DFT results

r²SCAN gives B3BeLiO8Sr2 [P21/c] a size of the Be NMR quadrupolar coupling C_Q of 0.134 MHz and a highest pure quadrupole resonance frequency of beryllium of 0.075 MHz.
DD-RSH-CAM gives the platinum self-interstitial (Pt_i) in H6Li2Pt [Fm-3m] (remark: further charges may be stable) a (0/1+) defect level above the top of the valence band of 3.17 eV, a (0/1+) defect level below the bottom of the conduction band of 1.74 eV, a (1−/0) defect level above the top of the valence band of 4.49 eV, a (1−/0) defect level below the bottom of the conduction band of 0.42 eV, a (2−/1−) defect level above the top of the valence band of 4.51 eV and a (2−/1−) defect level below the bottom of the conduction band of 0.40 eV.
r2SCAN+U gives BaCs3F9Ni2 [P-3m1] a ΔE_hull of 48 meV atom⁻¹ and a density of 5.22 g cm⁻³.
r²SCAN predicts that MnPt8 [I4/mmm] has a max. atomic moment of 4.06 μB, a saturation magnetic polarisation J_s of 0.48 T, an absolute value of the spin polarization at E_F of 12 % and a lowest energy among non-FM spin configurations, referenced to FM of 14 meV per magnetic atom.
r²SCAN predicts that AlCs2O12Te3 [R-3m] has a calculated electronic band gap of 0.00 eV.
r2SCAN+rVV10 gives AsBaRu [P4/nmm] an imaginary part of the interband dielectric function at 0.5 eV of 14, an imaginary part of the interband dielectric function at 0.75 eV of 17, an imaginary part of the interband dielectric function at 1 eV of 18, an imaginary part of the interband dielectric function at 1.25 eV of 14, an imaginary part of the interband dielectric function at 1.5 eV of 16 and an imaginary part of the interband dielectric function at 2 eV of 9.7.
r²SCAN predicts that CaLi2O2 [P-3m1] (gap: HSE06, wavelength: 589, thickness: 500) has a calculated Kane energy at the minimum direct band gap of 5.36 eV.
r²SCAN predicts that Ba5SrAu4 [C2/m] (remark: metallic, and in good metals electrons carry most of the heat) has a K/G of 2.11, a longitudinal sound velocity of 2.30 km s⁻¹, a shear sound velocity of 1.24 km s⁻¹, an average sound speed v_avg of 1.38 km s⁻¹, a θ_Debye of 117 K and a minimum phonon thermal conductivity of 0.22 W/(m·K).
r²SCAN gives Al2GeS [I-42d] a Frohlich constant for electrons of 0.327, an electron polaron stabilization energy of 15 meV, an effective mass of the electron polaron of 0.41 m0, a Fröhlich electron-phonon coupling parameter for holes of 0.419, a polaronic binding energy of a hole of 20 meV and a hole polaron effective mass of 0.63 m0.
r²SCAN gives Pd3Si2Sr3 [Pnma] a mean Bader effective charge Q_B of Sr of 1.33 e, a mean Bader effective charge Q_B of Pd of -1.19 e and a mean Bader effective charge Q_B of Si of -0.21 e.
optB88-vdW gives Li2MgN2Zn [R3m] a cell volume per atom of 10.3 Å3/atom.
HSEsol predicts that NiPd5Si3 [I-4m2] (-1% uniaxial strain along [100]) has a calculated electronic band gap of 0.00 eV.
r²SCAN gives InMg3 [P63/mmc] a modulus of elasticity in shear of 13.8 GPa, a modulus of elasticity of 37.6 GPa, a Poisson's ratio (μ) of 0.36, a density of 3.51 g cm⁻³, a bulk modulus B of 44.2 GPa and a universal elastic anisotropy (A_U) of 0.53.
r²SCAN gives the (100) surface of Rb2NiAs2 [Cmcm] (6.8 Å film) an E_vac − E_VBM of 1.40 eV.
r²SCAN predicts that Cu8In3Zr [R3m] has a CIE 1976 lightness of 85, a colour parameter a* of 0.00, a color parameter b* of 5 and a C* value in CIELAB color space of 5.
r2SCAN+D3(BJ) gives ordered Zr0.5Ti0.5Se2 [C2/m] (remark: doubtful: the gap is so narrow that the bands may be crossed or inverted) a calculated electronic band gap of 0.06 eV.
HSE06 with spin–orbit coupling gives conduction electrons in PSb3Sn2Zn2 [C2] a Seebeck coefficient (1e+18 cm⁻³ doping, 600 K) of -442 μV K⁻¹, a Seebeck coefficient (1e+19 cm⁻³ doping, 600 K) of -256 μV K⁻¹, a Seebeck coefficient (1e+20 cm⁻³ doping, 600 K) of -122 μV K⁻¹ and a Seebeck coefficient (1e+21 cm⁻³ doping, 600 K) of -66 μV K⁻¹.
r²SCAN predicts that CaF2-type CoSi2 has an orientation-averaged linear CTE (1000 K) of 9.8 10⁻⁶/K and an orientation-averaged linear CTE (1300 K) of 10.0 10⁻⁶/K.
HSE06 predicts that the (010) surface of ScZr4In [Cmmm] (7.1 Å film) has a vacuum work function of 3.77 eV.
HSE06 with spin–orbit coupling gives mobile holes (h⁺) in F6H6O2Zr [C2/c] (remark: The holes are so heavy that they may hop rather than move in bands, which the calculation assumes) a Seebeck coefficient (1e+18 cm⁻³ doping, 900 K) of 890 μV K⁻¹, a Seebeck coefficient (1e+19 cm⁻³ doping, 900 K) of 692 μV K⁻¹, a Seebeck coefficient (1e+20 cm⁻³ doping, 900 K) of 494 μV K⁻¹ and a Seebeck coefficient (1e+21 cm⁻³ doping, 900 K) of 294 μV K⁻¹.
r²SCAN gives Na8P8O24·6H2O [P-1] a mean Bader atomic volume of sodium of 8.7 Å³, a mean Bader atomic volume of hydrogen of 2.2 Å³, a mean Bader atomic volume of phosphorus of 3.0 Å³ and a mean Bader atomic volume of oxygen of 18.0 Å³.
r2SCAN+U predicts that YCu2O4 [C2/c] has a density of 6.11 g cm⁻³ and a signed distance to the hull of all other phases (positive above) of -43 meV atom⁻¹.
PBEsol predicts that SnSeTe [C2/m] (+1% biaxial strain in the (100) plane, other dimensions held) has an E_strained − E_unstrained of 1.864 meV atom⁻¹ and a mean in-plane normal stress in the tension-positive convention of 1.071 GPa.
r2SCAN+rVV10 predicts that the Ni3S2(01-12) (R32)/NaHF2(01-12) (R-3m) interface has a minimum interfacial distance of 1.99 Å.
r²SCAN predicts that CaMg6Y3 [P21/m] has a ρλ figure of merit along the worst transport axis of 37.9 ×10⁻¹⁶ Ω m² and a current spin polarisation P of -2 %.
MPB, on r2SCAN with the gap of HSE06 gives alumotantite (AlO4Ta) a minimum waveguide pitch (two guides, λ = 633 nm) of 998 nm.
r²SCAN predicts that Sc3Ni2Cu [P-3m1] has a bulk modulus B of 110 GPa.
r2SCAN+rVV10 gives La2O6PdSi [Pnma] a density of 6.22 g cm⁻³, a signed distance to the hull of all other phases (positive above) of 84 meV atom⁻¹ and a cohesive energy of 6.45 eV atom⁻¹.
r²SCAN predicts that Sc6ReO12 [R-3] has an average frequency weighted by the Sc partial VDOS of 272 cm-1, an average frequency weighted by the Re partial VDOS of 191 cm-1 and an average frequency weighted by the O partial VDOS of 435 cm-1.
HSE06 predicts that the Ba3O8V2(01-12) surface [R-3m] (O termination above Ba, from the bulk band edges) has an E_vac − E_CBM of 1.43 eV.
r²SCAN predicts that Ni2Cu3Ga [Cmcm] has a ħω_p of 5.20 eV, a r.m.s. Fermi speed of 5.37 ×10⁵ m/s, an electrical resistivity times electron MFP of 10.4 ×10⁻¹⁶ Ω m², a minimum unscreened plasma frequency of 4.86 eV, a Drude plasma energy (maximum over directions) of 5.66 eV and a ρ × λ (best axis) of 9.48 ×10⁻¹⁶ Ω m².
r²SCAN predicts that Mn2NiSn3 [Cmmm] has a Fermi-level DOS including spin-orbit effects of 0.56 per eV per atom.